HSE run on PuPd2 in Fd-3m (remark: another spin order may be lower) finished: total magnetic moment per formula unit = 5.96 μB
r²SCAN run on rhombohedral ZnMn2TiO6 in #146 (remark: another spin order may be lower) finished: total magnetic moment per formula unit = 2.0 μB
GGA-PBE run on tetragonal Sc2BC2 in #139 finished: total magnetic moment per formula unit = 0.00 μB
GAM run on HTT La2NiO4 finished: total magnetic moment per formula unit = 0.00 μB
GGA-PBEsol run on orthorhombic TiFeH2 in #65 finished: total magnetic moment per formula unit = 0.00 μB
r²SCAN run on RbNi2Se3 in R-3m finished: total magnetic moment per formula unit = 0.00 μB
vdW-DF-cx run on cubic ZnCr2Se4 in #227 finished: total magnetic moment per formula unit = 6.00 μB
r2SCAN+rVV10 run on orthorhombic Nd4AsTe3 in #65 (remark: 4f moments left out) finished: total magnetic moment per formula unit = 0.00 μB
r²SCAN run on trigonal TaBe2C2 in #164 finished: total magnetic moment per formula unit = 0.00 μB
r2SCANh run on Mg16ReAs7N24 in Pm finished: total magnetic moment per formula unit = 0.00 μB
PBEsol+SOC run on FeIn2Si in P63/mmc (remark: another spin order may be lower) finished: total magnetic moment per formula unit = 0.9 μB
r2SCAN+U run on monoclinic NaYFe2O6 in #11 finished: total magnetic moment per formula unit = 8.0 μB
r²SCAN run on tetragonal HfZr2Au in #131 finished: total magnetic moment per formula unit = 0.00 μB
r²SCAN run on orthorhombic CaGdLuO4 in #62 finished: total magnetic moment per formula unit = 0.00 μB
r²SCAN run on SrV2Al20 in Fd-3m finished: total magnetic moment per formula unit = 0.00 μB
r2SCAN+rVV10 run on trigonal Mn2Au3Sb3 in #144 finished: total magnetic moment per formula unit = 8.50 μB
r²SCAN run on Ti2GaSi in P4/mbm finished: total magnetic moment per formula unit = 0.00 μB
r²SCAN run on orthorhombic CoPd2 in #71 finished: total magnetic moment per formula unit = 2.74 μB
r²SCAN run on TiOBr in Pmmn (remark: in its own antiferromagnetic order) finished: total magnetic moment per formula unit = 0.00 μB
r²SCAN run on L12 TiCo3 in Pm-3m finished: total magnetic moment per formula unit = 2.83 μB
r²SCAN run on Li7Si2 in P-3m1 finished: total magnetic moment per formula unit = 0.00 μB
r2SCAN+rVV10 run on CuBrCl in Cm finished: total magnetic moment per formula unit = 0.00 μB
PBE+U run on orthorhombic BaLaCr2O6 in #31 finished: total magnetic moment per formula unit = 0.01 μB
r²SCAN run on monoclinic Cu4CdGe2S7 in #9 finished: total magnetic moment per formula unit = 0.00 μB
r2SCAN+rVV10 run on triclinic C18H20CuN6O14 in #2 finished: total magnetic moment per formula unit = 1.00 μB
r²SCAN run on orthorhombic NiCuSi2 in #59 finished: total magnetic moment per formula unit = 0.00 μB
GGA-PBE run on BiTh2N2 in I4/mmm finished: total magnetic moment per formula unit = 0.00 μB
r2SCAN+rVV10 run on thortveitite-type In2Ge2O7 in C2/m finished: total magnetic moment per formula unit = 0.00 μB
GGA-PBEsol run on hexagonal Pb3BiCuSnTe6 in #173 finished: total magnetic moment per formula unit = 0.00 μB
r2SCAN+rVV10 run on monoclinic SrAgMnTe3 in #11 finished: total magnetic moment per formula unit = 4.01 μB
r²SCAN run on hexagonal Sr3MnN3 in #176 (remark: another spin order may be lower) finished: total magnetic moment per formula unit = 1.37 μB
r2SCAN+rVV10 run on ZrNBr in R-3m finished: total magnetic moment per formula unit = 0.00 μB